DFT results

When a neutral Ti-on-W antisite defect in WTiHfGe6 (space group #3) (36-atom host supercell, chemical potentials taken from the elemental phases) is calculated with HSE (remark: doubtful: it includes the strain energy of another functional's geometry), the defect formation energy is -1.51 eV.